Calculated properties

Within HSE06 hybrid DFT, Fr2Tl3I5 in C2/m is found to have a unit cell volume (Z = 2) of 1055 Å³.